First-principles data

With LDA, we obtain for AuLuGe (#186) a unit-cell volume (Z = 2) of 113.8 Å³.
Calculations on MoNbN2 (#187) with r²SCAN yield a cell volume V (Z = 1) of 41.85 Å³.
Calculations on vacancy-ordered double perovskite rubidium hexachloroplatinate(IV) (#225) with PBEsol yield a volume of the unit cell (Z = 4) of 965.7 Å³ and a volume per atom of 26.82 Å³.
With LDA, we obtain for IrLi2CuH6 (#164) a unit cell volume of 90.69 Å³ and a number of formula units Z of 1.
Calculations on Ni3Ti2 (#12) with r²SCAN yield a unit cell volume of 125.2 Å³, a number of atoms in the cell of 10 and a volume per atom of 12.52 Å³.
Calculations on CsCuZnS2 (Cmme) with r2SCAN+rVV10 yield a unit cell volume (20 atoms) of 480.4 Å³.
Calculations on SnCu2Th (#194) with r²SCAN yield a unit cell volume of 159.4 Å³ and a number of formula units Z of 2.
With EAM (force field), we obtain for NiPt2Fe (#47) a unit cell volume (4 atoms) of 50.86 Å³.
With r2SCAN+U+rVV10, we obtain for MoTlCs2Br6 (#225) a unit cell volume (40 atoms) of 1475 Å³.
With r²SCAN, we obtain for NpAsTe (P21/m) a cell volume V (6 atoms) of 160.2 Å³.
With PBEsol, we obtain for SnGe (I-4m2) a cell volume V of 343.4 Å³ and a number of formula units Z of 6.
With vdW-DF2, we obtain for TaAu6Ni (P4/mmm) a unit cell volume (Z = 1) of 153.4 Å³.